Task: estimate the PET-MAD-S 1.6 (machine-learned potential) result for Ga2Al2PSb3 (No. 156).
Answer: unit cell volume 214.4 Å³ and number of formula units Z 1